Computed values

HSE06+D3 gives an atomically thin sheet of monoclinic Hf3Se4Te2 (C2/m, No. 12) (1 monolayer) an energy of cleavage of 0.24 J m⁻². r²SCAN+rVV10 gives an atomically thin sheet of monoclinic ordered Hf0.5Zr0.25Ti0.25Te2 (C2/m, No. 12) (2 monolayers) an energy of cleavage of 0.34 J m⁻². DFT (LDA) predicts that an atomically thin sheet of rhombohedral nickel(II) selenide (R-3m, No. 166) (4 monolayers) has an energy of cleavage of 0.50 J m⁻². r²SCAN+D3(BJ) predicts that an atomically thin sheet of tetragonal thorium nitride iodide (P4/nmm, No. 129) (3 monolayers) has an energy of cleavage of 0.29 J m⁻². r²SCAN+D3(BJ) gives a sheet of AsP (P3m1) (1 layer) an energy of cleavage of 0.30 J m⁻². rVV10 gives an atomically thin sheet of rhombohedral germanium diiodide (R-3m, No. 166) (3 monolayers) an energy of cleavage of 0.30 J m⁻². r²SCAN+D3(BJ) gives an atomically thin sheet of monoclinic TaTe3 (P21/m, No. 11) (1 monolayer) an energy of cleavage of 0.46 J m⁻². DFT (LDA) predicts that an atomically thin sheet of rhombohedral chromium disulfide (R3m, No. 160) (1 monolayer) has an energy of cleavage of 0.20 J m⁻². rVV10 gives a sheet of USbAsO6 (Cm) (1 layer) an energy of cleavage of 0.62 J m⁻². r²SCAN+D3(BJ) gives an atomically thin sheet of hexagonal SnZnTe2 (P63mc, No. 186) (3 monolayers) an energy of cleavage of 0.38 J m⁻². r²SCAN+D3(BJ) gives an atomically thin sheet of monoclinic NbWTe4 (Cm, No. 8) (1 monolayer) an energy of cleavage of 0.48 J m⁻². HSE06+D3 gives an atomically thin sheet of monoclinic ordered In0.625Ga0.375Te0.25Se0.75 (Cm, No. 8) (1 monolayer) an energy of cleavage of 0.18 J m⁻². r²SCAN+D3(BJ) gives an atomically thin sheet of monoclinic TaWS2Se2 (Cm, No. 8) (2 monolayers) an energy of cleavage of 0.54 J m⁻². rev-vdW-DF2 predicts that an atomically thin sheet of monoclinic GeSSe (P21/c, No. 14) (1 monolayer) has an energy of cleavage of 0.27 J m⁻². r²SCAN+rVV10 predicts that a sheet of MnRhCl6 (C2) (2 layers) has an energy of cleavage of 0.23 J m⁻². rVV10 predicts that an atomically thin sheet of orthorhombic NbCoTe2 (Cmce, No. 64) (2 monolayers) has an energy of cleavage of 0.51 J m⁻². rVV10 gives an atomically thin sheet of monoclinic InRhF6 (C2/m, No. 12) (2 monolayers) an energy of cleavage of 0.34 J m⁻². rVV10 gives a sheet of HfVS2Se2 (Cm) (2 layers) an energy of cleavage of 0.43 J m⁻². rVV10 gives an atomically thin sheet of rhombohedral tin(IV) sulfide (R-3m, No. 166) (3 monolayers) an energy of cleavage of 0.37 J m⁻². r²SCAN+rVV10 gives an atomically thin sheet of monoclinic IrCo3Te8 (C2/m, No. 12) (1 monolayer) an energy of cleavage of 0.69 J m⁻². r²SCAN+rVV10 predicts that an atomically thin sheet of monoclinic AsSe2 (C2/m, No. 12) (1 monolayer) has an energy of cleavage of 0.32 J m⁻². r²SCAN+D3(BJ) predicts that an atomically thin sheet of triclinic Sn3Se2S4 (P-1, No. 2) (1 monolayer) has an energy of cleavage of 0.28 J m⁻². PET-OMat-S+D3(BJ) (machine-learned potential) predicts that an atomically thin sheet of orthorhombic ZrSSe (Pmn21, No. 31) (1 monolayer) has an energy of cleavage of 0.39 J m⁻². r²SCAN+rVV10 gives an atomically thin sheet of monoclinic Pb5S2I6 (C2/m, No. 12) (2 monolayers) an energy of cleavage of 0.40 J m⁻².